Calculations on NaGeO(PO4) (C2/c) with r²SCAN yield an energy above the ground-state hull of 0.0 meV per atom, an E$_{coh}$ per atom of 5.01 eV/atom and a density of 4.15 g/cm^3.

With r²SCAN+rVV10, we obtain for MgCeTlS$_{3}$ (No. 62) an energy above the ground-state hull of 56 meV per atom, an E$_{coh}$ per atom of 4.59 eV/atom, a density of 5.22 g/cm^3 and a formation enthalpy with spin-orbit coupling of -1.601 eV/atom.

Calculations on PuSr$_{2}$K$_{3}$O$_{6}$ (No. 12) with r²SCAN+U yield an energy above the ground-state hull of 0.0 meV per atom and a density of 5.01 g/cm^3.

Calculations on Ni$_{4}$Zr$_{3}$As$_{4}$ (No. 121) with r²SCAN yield an energy above the ground-state hull of 73 meV per atom, an E$_{coh}$ per atom of 5.11 eV/atom and a density of 7.01 g/cm^3.

Calculations on RhMgLiO$_{4}$ (No. 74) with r²SCAN yield an energy above the ground-state hull of 47 meV per atom, an E$_{coh}$ per atom of 4.56 eV/atom and a density of 4.37 g/cm^3.

Calculations on KLiPu2Te4 (Cmcm) with r²SCAN+rVV10 yield an energy above the ground-state hull of 16 meV per atom, an E$_{coh}$ per atom of 3.87 eV/atom, a density of 6.48 g/cm^3 and a formation enthalpy with spin-orbit coupling of -1.346 eV/atom.

With r²SCAN+U+rVV10, we obtain for VAgCs$_{2}$Br$_{6}$ (No. 225) an energy above the ground-state hull of 5 meV per atom and a density of 4.84 g/cm^3.

Calculations on LiCr2AsO6 (R3) with r²SCAN+U yield an energy above the ground-state hull of 29 meV per atom and a density of 4.91 g/cm^3.

With r²SCAN, we obtain for Sr$_{2}$CdB$_{2}$O$_{6}$ (No. 12) an energy above the ground-state hull of 0.0 meV per atom, an E$_{coh}$ per atom of 5.81 eV/atom and a density of 4.95 g/cm^3.

With r²SCAN+rVV10, we obtain for Tl3SmHo2S6 (C2/m) (remark: 4f levels left out) an energy above the ground-state hull of 2 meV per atom, a density of 6.88 g/cm^3 and a formation enthalpy with spin-orbit coupling of -1.692 eV/atom.

Calculations on Y2Ag2SeS3 (Cm) with r²SCAN yield an energy above the ground-state hull of 27 meV per atom, an E$_{coh}$ per atom of 4.70 eV/atom and a density of 5.23 g/cm^3.

With r²SCAN+rVV10, we obtain for PbKRbBr$_{4}$ (No. 107) an energy above the ground-state hull of 101 meV per atom, an E$_{coh}$ per atom of 3.05 eV/atom, a density of 3.76 g/cm^3 and a formation enthalpy with spin-orbit coupling of -1.466 eV/atom.

With r²SCAN+U, we obtain for Ba2CoF6 (C2/m) an energy above the ground-state hull of 62 meV per atom and a density of 5.30 g/cm^3.

Calculations on Cs$_{2}$KMnC$_{6}$N$_{6}$ (No. 14) with r²SCAN yield an energy above the ground-state hull of 135 meV per atom, an E$_{coh}$ per atom of 5.21 eV/atom and a density of 2.42 g/cm^3.

Calculations on RuCuO$_{3}$F (No. 2) with r²SCAN yield an energy above the ground-state hull of 83 meV per atom, an E$_{coh}$ per atom of 4.39 eV/atom and a density of 5.60 g/cm^3.

With r²SCAN, we obtain for Ru$_{3}$Ba$_{4}$PoO$_{12}$ (No. 12) an energy above the ground-state hull of 13 meV per atom, an E$_{coh}$ per atom of 5.17 eV/atom, a density of 7.09 g/cm^3 and a formation enthalpy with spin-orbit coupling of -1.974 eV/atom.

With r²SCAN, we obtain for Ag2PoS3 (Cc) an energy above the ground-state hull of 0.0 meV per atom, an E$_{coh}$ per atom of 2.89 eV/atom, a density of 6.28 g/cm^3 and a formation enthalpy with spin-orbit coupling of -0.041 eV/atom.

Calculations on LiTeF5 (Cc) with r²SCAN yield an energy above the ground-state hull of 7 meV per atom, an E$_{coh}$ per atom of 3.69 eV/atom, a density of 3.65 g/cm^3 and a formation enthalpy with spin-orbit coupling of -2.507 eV/atom.

Calculations on VNpCdO$_{6}$ (No. 15) with r²SCAN+U yield an energy above the ground-state hull of 77 meV per atom and a density of 6.41 g/cm^3.

With r²SCAN+rVV10, we obtain for C7H5FN2S (P21/c) an energy above the ground-state hull of 244 meV per atom, an E$_{coh}$ per atom of 5.10 eV/atom and a density of 1.69 g/cm^3.

Calculations on PuTlNa$_{2}$Br$_{8}$ (No. 10) with r²SCAN+U yield an energy above the ground-state hull of 31 meV per atom and a density of 4.75 g/cm^3.

With r²SCAN, we obtain for AlCuIrNb (No. 216) an energy above the ground-state hull of 38 meV per atom, an E$_{coh}$ per atom of 5.81 eV/atom, a density of 10.67 g/cm^3 and a formation enthalpy with spin-orbit coupling of -0.545 eV/atom.

Calculations on CsGeVCl6 (P312) with r²SCAN+U+rVV10 yield an energy above the ground-state hull of 88 meV per atom and a density of 2.73 g/cm^3.

Calculations on Ni$_{2}$ZnO$_{4}$ (No. 8) with r²SCAN+U yield an energy above the ground-state hull of 44 meV per atom and a density of 5.91 g/cm^3.